Within HSE06+D3, BiCuP2Se6 in P-31c is found to have a cell volume (Z = 2) of 464.2 Å³.
GdZr6WO16 in I-4m2 was studied in r2SCAN, where its unit-cell volume equals 542.4 Å³ and its number of atoms in the cell equals 48.
Within MACE-MPA-0 (machine-learned potential), In4AlN4As in I-4m2 is found to have a unit-cell volume (20 atoms) of 335.3 Å³.
Within r2SCAN, ZrV3Ni8Ga4 in Pm-3m is found to have a unit-cell volume (16 atoms) of 198.0 Å³.